Computed values

We ran r²SCAN with HSE06 band edges on GdSi on Si(100), with interfacial Al (remark: this method failed a lab check: a barrier's change on adding atoms; 4f levels left out) and found that its electron injection barrier is 0.395 eV and its hole injection barrier is 0.724 eV.

When Rb2NaRhF6 [No. 225] is calculated with r2SCAN, the second-order elastic constant C11 is 97.0 GPa, the second-order elastic constant C12 is 25.2 GPa and the second-order elastic constant C44 is 23.4 GPa.